Calculated properties

1. Hf3Au (P4/mmm): PET-OMat-S (machine-learned potential) volume 20.9 Å3/atom
2. C14H14CoN2O4 (P-1): r2SCAN+rVV10 electron DOS effective mass 3.0 mₑ, effective DOS N_c (T = 300 K) 1.3e+20 per cm³, energy of the next same-spin conduction band above the lowest conduction band 0.06 eV, hole DOS effective mass 18 mₑ, effective density of states at the valence band edge at 300 K 1.9e+21 per cm³, energy offset ΔE to the next same-spin valence band 0.02 eV
3. ordered Ti0.5Zr0.5Zn (Fm-3m): HSE lowest optical phonon frequency at Γ (imaginary shown as negative) 170.5 1/cm
4. TaLu3O7 (C2221): r2SCAN shifted to the HSE06 gap n_a(589 nm) 2.07, refractive index n along [010] at λ = 589 nm 2.07, real part of the refractive index for E ∥ c at 589 nm 2.01
5. ScZn2BiO6 (R3): r²SCAN shortest Zn–O bond length 2.00 Å, shortest Sc–O bond length 2.07 Å, shortest Bi–O bond length 2.09 Å
6. Al2CS (I-42d), compare: mixture: RPBE against the same mixture relaxed again RPBE formation energy with respect to the mixture of competing phases -17 meV/atom
7. Zn17Sm2 (P63/mmc): r²SCAN Zn–Zn nearest-neighbor distance 2.53 Å, shortest Sm–Zn bond length 3.06 Å
8. CuNa2H3 (Cmce), Cu vacancy (V(Cu)), reservoirs: phases into which the host would decompose: r2SCAN with HSE06 band edges (remark: further charges may be stable) energy of formation for net charge -1 with the electron chemical potential at the VBM 2.57 eV
9. Ti2N (P-31m): PET-OMat-S (machine-learned potential) lowest optical phonon frequency at Γ (imaginary shown as negative) 167.1 1/cm
10. ordered Hf0.5Zr0.5RhSb (R3m), for T = 300 K: r²SCAN cutoff frequency for 50% of the phonon heat transport in 100 nm grains 90 1/cm, cutoff frequency for 90% of the phonon heat transport in 100 nm grains 149 1/cm
11. PtSnVSe6 (Cm): r2SCAN+D3(BJ) D(E) averaged from about 0.2 eV below to about 0.2 eV above E_F 0.398 states/eV per atom, spin polarization near E_F 54.39 %, largest local magnetic moment (spin contribution) 1.591 μ_B
12. CoMn4V3 (P4/mmm): r²SCAN elastic stiffness C11 234 GPa, elastic stiffness C12 54.5 GPa, elastic stiffness C13 52.5 GPa, elastic stiffness C33 242 GPa, elastic stiffness C44 86.2 GPa, elastic stiffness C66 93.1 GPa